Calculated properties

With r²SCAN, we obtain for Cs2RuTe3O12 [R-3m, #166] a Neel temperature of 46 K, a mean field temperature of 66 K, a Curie Weiss temperature of -75 K, a magnon bandwidth of 18 meV, a fastest magnon speed of 16 km/s and a slowest magnon speed of 7.4 km/s. Calculations on Au on Sr's site in SrAu2S2 [I41/amd] (in the growth that favours it most) with r2SCAN+rVV10 with HSE06 band edges yield a formation energy with Fermi level at valence band top (charge +1) of 0.86 eV, a formation energy with Fermi level at valence band top (charge 0) of 1.81 eV, a formation energy with Fermi level at valence band top (charge -1) of 2.05 eV, a formation energy with Fermi level at valence band top (charge -2) of 4.43 eV and a formation energy with Fermi level at valence band top (charge -3) of 7.09 eV. Calculations on TiPd4Cu [C2/m, #12] with r²SCAN yield a volume of 14.4 Å³ per atom. With r²SCAN, we obtain for NaBiWO4(SeO4) [I-4, #82] an electrons per atom (filled shells, Bi 6s) of 1.8, a band centre from the valence band top (filled shells, Bi 6s) of -7.59 eV, an electrons per atom (filled shells, Bi 6p) of 1.1, a band centre from the valence band top (filled shells, Bi 6p) of -4.07 eV, an electrons per atom (filled shells, W 5d) of 3.1 and a band centre from the valence band top (filled shells, W 5d) of -3.65 eV. Calculations on WSe2 (0001) (P6_3/mmc) covered by TaO2 (100) (P4_2/mnm) with r2SCAN+rVV10 (remark: this method failed a lab check: work of separation) yield a work of separation of 0.296 J/m². In experiments on La2O3 (P-3m1), the static permittivity is 30 (hexagonal). With r²SCAN, we obtain for hexagonal La2O3 [P-3m1] a static permittivity of 26.1. Calculations on alpha-LiUO2(AsO4) with r2SCAN+rVV10 yield a bulk modulus of 46 GPa. With r2SCAN+rVV10, we obtain for Cs2ThI8 [C2/m, #12] a field gradient Vzz (Cs) of -5.22 ×10²¹ V/m², a field gradient's asymmetry (Cs) of 0.08, a quadrupole coupling size (Cs) of 0.433 MHz, a highest NQR line (Cs) of 0.093 MHz, a field gradient Vzz (Th) of -7.23 ×10²¹ V/m² and a field gradient's asymmetry (Th) of 0.67. Calculations on MoSBr [F-43m, #216] with r²SCAN yield a gap slope with pressure of 32.9 meV/GPa, a computed gap slope with log volume of -1.92 eV, a computed least direct gap slope with log volume of -1.60 eV and a hydrostatic bulk modulus of 58.4 GPa. Calculations on Zr2Pd2Au [Cmcm, #63] with r²SCAN yield a computed band gap of 0.00 eV. Calculations on PbHf(AsO4)2 [C2/m, #12] with r²SCAN yield an electron mass (along b) of 0.47 m_e, an electron mass (at 9° from [10−1]) of 0.74 m_e and an electron mass (at 15° from [101]) of 1.4 m_e. With r²SCAN, we obtain for BaGeOF4 [Pbcm, #57] (300 K) a lattice thermal conductivity of 2.5 W/(m K), an isotopically pure lattice thermal conductivity of 2.5 W/(m K), a lattice thermal conductivity in 100 nm grains of 2.0 W/(m K), a lattice thermal diffusivity of 0.99 mm²/s, an isochoric heat capacity of 2.49 MJ/(m³ K) and a heat capacity weighted anharmonic linewidth percent of frequency of 2.7. With MS0, we obtain for La7In [Fm-3m, #225] a density of states within about 0.2 eV of the Fermi level of 1.250 states/eV per atom. With r²SCAN, we obtain for Ca2Pd12Si7 [P-3, #147] a volume of 15.6 Å³ per atom. With N12, we obtain for InAlPAs [P3m1, #156] (ε_[1-100] = -3%, uniaxial) a volume of 23.2 Å³ per atom. Calculations on TiNi2Rh [P4/mmm, #123] with r²SCAN yield a quadrupole coupling size (Ni) of 9.14 MHz, a highest NQR line (Ni) of 4.59 MHz, a field gradient Vzz (Rh) of -8.04 ×10²¹ V/m² and a field gradient's asymmetry (Rh) of 0.00. Calculations on the (10-10) surface of Sr3SnO [P6_3/mmc, #194] with r²SCAN yield a surface energy of 0.79 J/m². Calculations on MgPb2S2Se [I4/mmm] with DFT-LDA yield an energy of formation of -0.83 eV per atom. With r²SCAN, we obtain for BaNp(PO4)2 [C2/c, #15] an elastic constant (C46) of -13.7 GPa. With r2SCAN+rVV10, we obtain for Ba4MnP4 [P42/nmc] a bulk modulus of 42 GPa. Calculations on Rb3SmY2Se6 [C2/m] with r2SCAN+rVV10 shifted to the HSE06 gap yield a refractive index at long wavelengths of 2.26, an electronic permittivity of 5.09, a refractive index at 589 nm of 2.40, a birefringence at long wavelengths of 0.103, a birefringence at 589 nm of 0.143 and a Abbe number of 11. Calculations on Cs2KCrH6 [Fm-3m, #225] with r²SCAN yield a Neel temperature of 0.91 K, a mean field temperature of 1.5 K, a Curie Weiss temperature of -4.5 K and a magnon bandwidth of 0.52 meV. With r²SCAN, we obtain for ZrTiSb [I4/mmm, #139] a shear modulus of 51.5 GPa, a Young's modulus of 135 GPa, a Poisson ratio of 0.31, a density of 6.99 g/cm³, a hydrostatic bulk modulus of 119 GPa and a universal anisotropy index of 1.1. Calculations on TiCoPt2 [P4/mmm] with r²SCAN yield a mean interband ε2 from 800 to 2500 nm of 34. Calculations on C8H11ClCoN3O5P [C2/m, #12] with r2SCAN+rVV10 yield an energy above hull of 214 meV/atom, a cohesive energy of 4.75 eV/atom and a density of 1.88 g/cm³. Calculations on SrZn2P2 [P-3m1] with SevenNet-0 (machine-learned potential) yield a volume of 20.9 Å³ per atom. Calculations on CdZnTe2 (100) (P-4m2) [zincblende (110)] covered by MnAs (10-10) (P6_3/mmc) with r2SCAN+rVV10 (remark: this method failed a lab check: work of separation) yield a work of separation of 0.525 J/m². With r²SCAN, we obtain for a neutral missing In atom in Heusler MgNi2In (in the indium-rich limit) (remark: ends as Ni on In's site beside a vacancy of Ni) a unrelaxed formation energy of 3.33 eV and a change of net moment of 0.0 μB. With r2SCAN+rVV10 with HSE06 band edges, we obtain for CaSb2O6 (11-20) (P-31m) on a SnO2 (100) (P4_2/mnm) substrate a valence offset (film less substrate) of 0.01 eV and a conduction offset (film less substrate) of 1.96 eV. With r2SCAN+rVV10, we obtain for InGeSe [R-3m, #166] (300 K) a lattice thermal conductivity of 11 W/(m K), an isotopically pure lattice thermal conductivity of 12 W/(m K), a lattice thermal conductivity in 100 nm grains of 5.8 W/(m K), a lattice thermal diffusivity of 8.0 mm²/s, an isochoric heat capacity of 1.44 MJ/(m³ K) and a heat capacity weighted anharmonic linewidth percent of frequency of 0.59. Calculations on AgInGa4TeS3Se4 [Cm, #8] with HSE yield an energy of formation of -0.63 eV per atom. Calculations on Pd3Fe7 [C2/m, #12] (ferromagnetically ordered) with r²SCAN yield a density of states within about 0.4 eV of the Fermi level of 0.699 states/eV per atom, a spin polarisation near the Fermi level of -65.00 % and a largest spin moment on one atom of 3.172 μB.